DFT results

With GGA-PBEsol, we obtain for WMo3Ag2Pt2 in Pmm2, #25 a cell volume of 122.2 Å³ and a number of formula units Z of 1.